{"formula": "Sc3Zr2Bi3", "sg": "P6_3/mcm", "case": "(0001)-oriented surface", "xc": "r2SCAN meta-GGA", "adsorption energy of CH3 by r2SCAN [eV]": -0.27}